First-principles data

formula; symmetry; method; remark; ΔH_mix relative to TiB (Cmcm) and TiC (Cmcm) [meV/atom]
monoclinic Ti4B3C; Cm; BLYP; doubtful: it includes the strain energy of another functional's geometry; 89.00